Calculated properties

## BiEr₂N₂ (I4/mmm, tetragonal)
LDA+U results
remark: another spin order may be lower
net moment: 5.89 μB per formula unit

## gold(I) iodide (P4₂/ncm, tetragonal)
r²SCAN+rVV10 results
net moment: 0.00 μB per formula unit

## SnNi₂Gd₆ (Immm, orthorhombic)
r²SCAN results
net moment: 46.69 μB per formula unit

## Pd₄LuYb₃ (Im3̄m, cubic)
r²SCAN results
remark: the magnetic order is undecided
net moment: 0.37 μB per formula unit